Ca4MnSi3 in I4/mcm by DFT (r2SCAN) -> net moment 0.00 μB/formula unit